Computed values

| Crystal | Space group | Theory | Result |
|---|---|---|---|
| BaSc2Ge3O10 | P2_1/m, monoclinic | r²SCAN + SOC | SOC-induced valence-band spin splitting 0.00 meV; valence-band spin-splitting constant 0.00 eV Å; conduction-electron spin splitting 0.00 meV; conduction-band spin-splitting constant α 0.00 eV Å |
| C13H16N4O2 | P2_12_12, orthorhombic | r²SCAN + SOC | SOC-induced valence-band spin splitting 0.00 meV; conduction-electron spin splitting 0.00 meV |